Computed values

Within r²SCAN+rVV10, rhombohedral BaLaSn2O6 [R32] is found to have a formation energy of -2.53 eV/atom.